Computed values

Crystal, Space group, Functional, Result
trigonal BaIrO₆Ru, #149, DFT-r2SCAN, percent a-axis strain at 1% volumetric strain 0.14; Δc/c (%) per 1% ΔV/V 0.73
tetragonal In₂S₂Te, #109, r2SCAN+rVV10, percent a-axis strain at 1% volumetric strain 0.33; Δc/c (%) per 1% ΔV/V 0.35
monoclinic Bi₂O₄Zn, #12, r2SCAN+rVV10, percent a-axis strain at 1% volumetric strain 0.24; percent change in lattice parameter b per 1% change in volume 0.17; Δc/c (%) per 1% ΔV/V 0.55
double perovskite InO₆SbSr₂, -, DFT-r2SCAN, percent a-axis strain at 1% volumetric strain 0.30; percent change in lattice parameter b per 1% change in volume 0.36; Δc/c (%) per 1% ΔV/V 0.32
Zr2CS MAX phase, P63/mmc, DFT-r2SCAN, percent a-axis strain at 1% volumetric strain 0.35; Δc/c (%) per 1% ΔV/V 0.30
tetragonal FePt₂, #139, DFT-r2SCAN, percent a-axis strain at 1% volumetric strain 0.32; Δc/c (%) per 1% ΔV/V 0.35
double perovskite DyO₆RuSr₂, -, DFT-r2SCAN, percent a-axis strain at 1% volumetric strain 0.31; percent change in lattice parameter b per 1% change in volume 0.35; Δc/c (%) per 1% ΔV/V 0.32
orthorhombic O₆V₂Zn, #60, DFT-r2SCAN, percent a-axis strain at 1% volumetric strain 0.31; percent change in lattice parameter b per 1% change in volume 0.48; Δc/c (%) per 1% ΔV/V 0.22
tetragonal Al₂CaTe₄, #125, r2SCAN+rVV10, percent a-axis strain at 1% volumetric strain 0.40; Δc/c (%) per 1% ΔV/V 0.20
perrierite-type O₂₂Si₄Sr₄Ti₅, #12, DFT-r2SCAN, percent a-axis strain at 1% volumetric strain 0.50; percent change in lattice parameter b per 1% change in volume 0.25; Δc/c (%) per 1% ΔV/V 0.27
CeHf3O8, P1, DFT-r2SCAN, percent a-axis strain at 1% volumetric strain 0.29; percent change in lattice parameter b per 1% change in volume 0.34; Δc/c (%) per 1% ΔV/V 0.37
orthorhombic As₂BaPt, #63, DFT-r2SCAN, percent a-axis strain at 1% volumetric strain 0.35; percent change in lattice parameter b per 1% change in volume 0.35; Δc/c (%) per 1% ΔV/V 0.30
monoclinic ordered Sc₀.₁₂₅Ga₀.₈₇₅N, #8, DFT-r2SCAN, percent a-axis strain at 1% volumetric strain 0.34; percent change in lattice parameter b per 1% change in volume 0.34; Δc/c (%) per 1% ΔV/V 0.33
CdS, P63mc, r2SCAN+rVV10, percent a-axis strain at 1% volumetric strain 0.34; Δc/c (%) per 1% ΔV/V 0.33
orthorhombic BCr₃O₆, #62, r2SCAN+U, percent a-axis strain at 1% volumetric strain 0.37; percent change in lattice parameter b per 1% change in volume 0.33; Δc/c (%) per 1% ΔV/V 0.29
tetragonal AlCuSe₄Sn, #82, r2SCAN+rVV10, percent a-axis strain at 1% volumetric strain 0.36; Δc/c (%) per 1% ΔV/V 0.27
orthorhombic MoN₄Sr₂Zn, #59, DFT-r2SCAN, percent a-axis strain at 1% volumetric strain 0.37; percent change in lattice parameter b per 1% change in volume 0.35; Δc/c (%) per 1% ΔV/V 0.28
hexagonal InMo₃Te₃, #176, r2SCAN+rVV10, percent a-axis strain at 1% volumetric strain 0.48; Δc/c (%) per 1% ΔV/V 0.05
hexagonal GeSb4Te7, P-3m1, r2SCAN+rVV10, percent a-axis strain at 1% volumetric strain 0.18; Δc/c (%) per 1% ΔV/V 0.64
tetragonal Ge₂Ir₂Sr, #139, DFT-r2SCAN, percent a-axis strain at 1% volumetric strain 0.19; Δc/c (%) per 1% ΔV/V 0.62
rhombohedral AlO₆Sc₃, #148, DFT-r2SCAN, percent a-axis strain at 1% volumetric strain 0.30; Δc/c (%) per 1% ΔV/V 0.40
tetragonal BaGe₃Pt, #107, DFT-r2SCAN, percent a-axis strain at 1% volumetric strain 0.33; Δc/c (%) per 1% ΔV/V 0.33
BaSrMgAsP, Cmc21, r2SCAN+rVV10, percent a-axis strain at 1% volumetric strain 0.23; percent change in lattice parameter b per 1% change in volume 0.28; Δc/c (%) per 1% ΔV/V 0.49